Calculated properties

## MgSn2Se4 [C2/m]
r2SCAN+rVV10 results
bulk modulus: 44 GPa

## orthorhombic Ti2CoRhCu2 [Amm2, No. 38], m/n superlattice, m = 1, n = 1
optB88-vdW results
theoretical band gap: 0.00 eV